Simulation summary

Hg2Ac (No. 74) / r²SCAN / Allen-Dynes logarithmic average frequency ωln calculated with the r2SCAN functional 4.5 meV / intrinsic London penetration depth calculated with r²SCAN 78 nm / ξ0 (clean limit, r2SCAN) 71 nm / superconducting gap variation over the Fermi surface (r2SCAN) 58 % / λep⟨(ħω)²⟩ with the r²SCAN functional 35 meV²
Pt2ScGe (No. 63) / r²SCAN / Allen-Dynes logarithmic average frequency ωln calculated with the r2SCAN functional 9.4 meV / intrinsic London penetration depth calculated with r²SCAN 60 nm / ξ0 (clean limit, r2SCAN) 4532 nm / λep⟨(ħω)²⟩ with the r²SCAN functional 82 meV²